First-principles data

r2SCAN with independent particles and HSE06's gap predicts that rhombohedral AsPSe3 (R3) (gap: HSE06, wavelength: 589, thickness: 50) has a polarization anisotropy of the absorption onset of 0.01 eV, an absorption coefficient at 589 nm of 18.87 per μm, a maximum theoretical power conversion efficiency (PCE) of a solar absorber layer 50 nm thick of 22.8 % and a high-frequency dielectric constant ε∞ in the independent-particle approximation of 14.46.
r2SCAN with independent particles and G0W0's gap predicts that monoclinic MgS2O7 (magnesium disulfate) (P2_1) (gap: G0W0, wavelength: 589, thickness: 500) has a polarization anisotropy of the absorption onset of 0.18 eV, an absorption coefficient at 589 nm of 0.00 per μm, a high-frequency dielectric constant ε∞ in the independent-particle approximation of 2.20 and an Abbe number Vd of 115.6.